DFT results

crystal	symmetry	method	remark	result
SrMo2Si2C	No. 123	MACE-MPA-0 (machine-learned potential)	-	volume of the conventional unit cell 100.8 Å³; number of formula units Z 1
AlSb3S2Se4	No. 8	PET-MAD-S 1.6 (machine-learned potential)	-	volume of the conventional unit cell (Z = 2) 754.6 Å³; volume per atom 37.73 Å³
ErCr4Tl8	I4/mmm	PBE	-	volume of the conventional unit cell (26 atoms) 623.7 Å³
Co3NiCu3Hg	No. 187	PET-OMat-S (machine-learned potential)	-	volume of the conventional unit cell (Z = 1) 100.3 Å³
MnCo3	No. 221	RPBE	doubtful	volume of the conventional unit cell (4 atoms) 42.73 Å³
Zn3CoN	No. 123	r²SCAN	-	volume of the conventional unit cell (Z = 1) 62.23 Å³; volume per atom 12.45 Å³
OsAl2	No. 139	vdW-DF-cx	-	volume of the conventional unit cell (6 atoms) 83.22 Å³
LaPt	Cmcm	PET-MAD-S 1.6 (machine-learned potential)	-	volume of the conventional unit cell (Z = 4) 200.7 Å³
Cd2WGeO6	R3	PET-OMat-S (machine-learned potential)	-	volume of the conventional unit cell (hexagonal axes, 30 atoms) 425.2 Å³
NiCu2Al3	P-3m1	MACE-MPA-0 (machine-learned potential)	-	volume of the conventional unit cell (Z = 1) 75.95 Å³; volume per atom 12.66 Å³
Al2O2Se	No. 139	RPBE	-	volume of the conventional unit cell 129.2 Å³; number of atoms in the cell 10
LaCo2B2	No. 139	r²SCAN	-	volume of the conventional unit cell (10 atoms) 131.6 Å³
LiIn	No. 227	PBEsol	-	volume of the conventional unit cell (Z = 8) 310.5 Å³; volume per atom 19.41 Å³
CsRuO3	P63/mmc	r²SCAN	-	volume of the conventional unit cell 186.9 Å³; number of atoms in the cell 10; volume per atom 18.69 Å³
Co2Ga2Ge	No. 164	r²SCAN	-	volume of the conventional unit cell (Z = 1) 66.40 Å³; volume per atom 13.28 Å³
Sc2Ru3Ga	No. 65	r2SCAN+SOC	-	volume of the conventional unit cell 183.3 Å³; number of formula units Z 2
Ga2SbSe	No. 12	PET-OMAD-S (machine-learned potential)	-	volume of the conventional unit cell (8 atoms) 172.5 Å³
Pb2ZnS3	No. 71	r²SCAN	-	volume of the conventional unit cell (12 atoms) 277.8 Å³
SrAgO2	No. 12	r²SCAN	-	volume of the conventional unit cell (16 atoms) 246.6 Å³
zincblende InP	No. 216	PBE	-	volume of the conventional unit cell (Z = 4) 211.6 Å³
LiAgGa2Se4	No. 121	LDA	-	volume of the conventional unit cell (16 atoms) 360.6 Å³
ordered ZnS0.6Se0.4	No. 160	Stillinger-Weber (force field)	-	volume of the conventional unit cell (hexagonal axes) 630.5 Å³; number of atoms in the cell 30
PN2F5	Immm	r2SCAN+D3(BJ)	doubtful: two programs disagree under rev-vdW-DF2	volume of the conventional unit cell (16 atoms) 222.8 Å³
Rb6ClBr5	No. 12	PET-MAD-S 1.6 (machine-learned potential)	-	volume of the conventional unit cell 831.8 Å³; number of atoms in the cell 24; volume per atom 34.66 Å³